{"formula": "PtGeSe", "sg": "Pca21", "xc": "r2SCAN", "electron-phonon contribution to the band gap temperature coefficient at 300 K (fixed lattice) [meV/K]": -0.25, "electron-phonon zero-point renormalization of the band gap (fixed lattice) [meV]": -38, "fixed-lattice el-ph ΔE_g(300 K) including ZPR [meV]": -91}